Computed values

| Crystal | Symmetry | Method | Remark | Result |
|---|---|---|---|---|
| ordered CdSe₀.₅S₀.₅ | P-4m2 | r2SCAN+SOC | - | S_undoped(900 K) -480 μV K⁻¹ |
| InGaTe3 | Cc | r2SCAN+SOC | The undoped crystal's own electrons and holes change the coefficient by 10 μV/K or more up to 10¹⁸ per cm³ at 900 K, and the second set's often at heavier doping and lower temperature too. Those values hang on the gap, and on giving electrons and holes the same relaxation time. r2SCAN usually makes a gap too narrow. HSE06 gives these bands a gap of 1.18 eV | intrinsic thermopower along the most conductive direction at 600 K -53 μV K⁻¹; intrinsic thermopower along the most conductive direction at 900 K -146 μV K⁻¹; Seebeck coefficient α without doping (second most conductive axis, T = 600 K) -250 μV K⁻¹; Seebeck coefficient α without doping (second most conductive axis, T = 900 K) -130 μV K⁻¹; intrinsic thermopower along the third most conductive direction at 600 K -30 μV K⁻¹; intrinsic thermopower along the third most conductive direction at 900 K -62 μV K⁻¹ |